C12H24MgO2 [P-1] / r2SCAN+rVV10 / elastic constant (C11) 18.8 GPa / elastic constant (C12) 8.1 GPa / elastic constant (C13) 11.9 GPa / elastic constant (C22) 20.1 GPa / elastic constant (C23) 8.8 GPa / elastic constant (C33) 22.9 GPa